Calculated properties

Compound, Symmetry, Case, Theory, Remark, Result
orthorhombic ordered SbTe₀.₅S₂.₅, Cmcm, (100) surface plane, r²SCAN+rVV10, -, surface energy 0.12 J/m2
BaAg2MgV2O8, P-3, V vacancy, r²SCAN with HSE06 band edges, -, zero phonon line (hole capture at charge -2) 2.23 eV; relaxation energy (hole capture at charge -2) 1.34 eV; emission peak if radiative (hole capture at charge -2) 0.90 eV; emission width at 300 K (hole capture at charge -2) 0.63 eV
La5Se4S, I4/mmm, "(100) surface, 8.5 Å film", HSE, -, calculated band gap 0.00 eV
monoclinic LiGaW₂O₈, P2/c, "F at the O position, 4g site at (0.37, 0.38, 0.43), under growth conditions most favorable to the defect", r²SCAN with HSE06 band edges, -, formation energy with Fermi level in mid gap -0.18 eV
AlInP₂(100) [zincblende (110)]/cadmium germanium arsenide (100) heterojunction, -, -, r²SCAN+rVV10 with HSE06 band edges, -, valence offset (film less substrate) -0.57 eV; conduction offset (film less substrate) 1.16 eV
K5Y2Si4O13F, P21/m, "O on F's site, in the growth that favours it most", r²SCAN with HSE06 band edges, further charges may be stable, formation energy with Fermi level at valence band top (charge 0) 1.71 eV; formation energy with Fermi level at valence band top (charge -1) 3.36 eV
rhombohedral KMg₄Sb₃, R3̄m, -, evGW0@r²SCAN, -, calculated band gap 1.51 eV
orthorhombic Mg₅Pd₆Si, Cmmm, -, r²SCAN, -, interband ε2 (3 eV) 7.2; interband ε2 (5 eV) 4.9
tetragonal FeCoIr₂, P4/mmm, -, r²SCAN, -, field gradient Vzz (Fe) -1.68 ×10²¹ V/m²; field gradient Vzz (Co) -8.29 ×10²¹ V/m²; field gradient's asymmetry (Co) 0.76; quadrupole coupling size (Co) 84.1 MHz; highest NQR line (Co) 16.9 MHz
Ta3SiBi2, P-1, no spin, r²SCAN+rVV10, -, density 12.29 g/cm³; cohesive energy 6.09 eV/atom; states at Fermi level 0.407 per eV per atom
KMnF3, P21/m, "(001) surface, 8.8 Å film", GGA-PBEsol, not the ground state, surface ionization energy 3.80 eV
tetragonal CaZn₄Se₅, I4̄m2, -, TPSSh, -, calculated smallest direct gap 2.208 eV